{"compound": "HgMg2Se3(010) slab", "space_group": "Cc", "system": "MgHgSe2 termination above Mg2Se2, from the bulk band edges", "method": "r²SCAN+rVV10", "surface IP [eV]": 6.36}
{"compound": "AgYO2(01-12) slab", "space_group": "R-3m", "method": "r²SCAN", "surface IP [eV]": 5.20}
{"compound": "tetragonal perovskite TiSnO3", "space_group": "P4mm", "system": "(100) surface, ending in TiO2 over SnO, from the bulk band edges", "method": "r²SCAN", "surface IP [eV]": 4.19}
{"compound": "Ta3YN6(10-1) slab", "space_group": "P21/m", "system": "N termination above Ta, from the bulk band edges", "method": "HSE06", "surface IP [eV]": 5.51}
{"compound": "ZnS2(110) slab", "space_group": "Pa-3", "system": "S termination above Zn2S2, from the bulk band edges", "method": "HSE06", "surface IP [eV]": 5.88}
{"compound": "TeF4(103) slab", "space_group": "P212121", "system": "a half-occupied layer of F termination above F (out of TeF3), a half-occupied layer of Te2F2, TeF2 (out of TeF3), 2 F, 2 F, a half-occupied layer of F and 2 F, from the bulk band edges", "method": "r²SCAN+rVV10", "surface IP [eV]": 8.54}
{"compound": "SnZnMgF6(10-11) slab", "space_group": "P312", "system": "F termination above F and Zn, from the bulk band edges", "method": "HSE06", "surface IP [eV]": 7.38}
{"compound": "monoclinic PbTeO3(001) slab", "method": "r²SCAN", "surface IP [eV]": 5.65}
{"compound": "Ti4SrO8(001) slab", "space_group": "C2/m", "system": "a half-occupied layer of Sr termination above 4 O, from the bulk band edges", "method": "r²SCAN+U", "remark": "The ionisation energy lies outside the usual range, so it may be wrong", "surface IP [eV]": 1.37}
{"compound": "ScCsP2Se6(0001) slab", "space_group": "P312", "method": "r²SCAN", "surface IP [eV]": 3.93}
{"compound": "BeSiAsP(110) slab", "space_group": "I212121", "system": "BeSiP2 termination above BeSiAs2, from the bulk band edges", "method": "r²SCAN", "surface IP [eV]": 5.52}
{"compound": "AlGaTe3(010) slab", "space_group": "Cc", "system": "d_slab = 18.9 Å", "method": "HSE06", "surface IP [eV]": 5.42}
{"compound": "SnCdPb3Te5(010) slab", "space_group": "Cm", "system": "d_slab = 4.5 Å", "method": "HSE06", "surface IP [eV]": 5.32}
{"compound": "MnBa2O4(001) slab", "space_group": "I4/mmm", "system": "d_slab = 13.1 Å", "method": "HSE06", "remark": "not the ground state", "surface IP [eV]": 3.80}
{"compound": "CuAg2AsS4(110) slab", "space_group": "I-4", "system": "S termination above AgCu, from the bulk band edges", "method": "HSE06", "surface IP [eV]": 6.55}
{"compound": "Hf5HgBa24O36(2-10) slab", "space_group": "P-1", "method": "r²SCAN", "surface IP [eV]": 3.46}